DFT results

- TbNpPo4 (Imm2): r2SCAN+rVV10 unit cell volume 402.6 Å³, number of formula units Z 2, volume per atom 33.55 Å³
- Ir3AlCu2 (P4mm): BEEF-vdW unit cell volume (6 atoms) 82.49 Å³
- bcc molybdenum: DFT-PBE cell volume V (2 atoms) 31.54 Å³, volume per atom 15.77 Å³
- NaLi4CuN2 (P6/mmm): DFT-r2SCAN unit cell volume (Z = 1) 95.84 Å³, volume per atom 11.98 Å³
- FeCo4Ni (P3m1): SevenNet-0 (machine-learned potential) unit-cell volume (6 atoms) 65.27 Å³
- Ni2GeSi (Pm): PET-OMat-S (machine-learned potential) cell volume (12 atoms) 149.1 Å³
- CdCuSi (P63/mmc): DFT-PBEsol unit cell volume (6 atoms) 98.51 Å³
- SbAs2I9 (P3): r2SCAN+rVV10 volume of the conventional unit cell (24 atoms) 944.6 Å³
- TiNbRu2 (Fm-3m): DFT-r2SCAN conventional cell volume 242.4 Å³, number of formula units Z 4
- Zn7Se6Te (R3m): MACE-MPA-0 (machine-learned potential) unit cell volume (hexagonal axes) 1032 Å³, number of atoms in the cell 42
- RbNaMgO2 (C2/c): DFT (LDA) unit cell volume 304.0 Å³, number of atoms in the cell 20, volume per atom 15.20 Å³
- Na3PoF (Pm-3m): DFT-r2SCAN cell volume V 106.9 Å³, number of atoms in the cell 5, volume per atom 21.39 Å³
- SrCaV2O7 (C2): r2SCAN+D3(BJ)-ATM volume of the conventional unit cell (22 atoms) 336.8 Å³
- Cd3ZnO4 (I4/mmm): DFT-r2SCAN unit-cell volume 196.4 Å³, number of atoms in the cell 16
- NpB4 (P4/mbm): DFT-r2SCAN volume of the unit cell 206.2 Å³, number of formula units Z 4
- pyrite-type silicon diphosphide: vdW-DF2 conventional cell volume 208.1 Å³, number of formula units Z 4, volume per atom 17.34 Å³
- LaSbAs (P-6m2): AM05 unit cell volume (Z = 1) 79.87 Å³
- calcium metastannate (Pnma): DFT-PBE unit cell volume 256.0 Å³, number of formula units Z 4
- Co3Ni2Ir (Amm2): DFT-r2SCAN unit cell volume 136.7 Å³, number of formula units Z 2
- CdHg4S5 (I-4m2): r2SCAN+D4 unit cell volume 514.6 Å³, number of atoms in the cell 20
- PdFe2 (P-3m1): EAM (force field) unit cell volume (3 atoms) 38.67 Å³
- PtTe2 (P-3m1): rev-vdW-DF2 unit cell volume (Z = 1) 75.27 Å³
- Pd3Mg2In (P-3m1): DFT-r2SCAN volume of the unit cell (Z = 1) 97.98 Å³
- Zr2Nb3C2N3 (R3m): PET-OMat-S (machine-learned potential) cell volume (hexagonal axes, 30 atoms) 350.8 Å³